{"compound": "AlSc3GeO8", "space_group": "Cm", "method": "r2SCAN", "remark": "doubtful: the cell and its end members may not have kept one structure", "ΔH_mix relative to Al4GeO8 (C2/m) and Sc4GeO8 (C2/m) [meV per atom]": 61.22}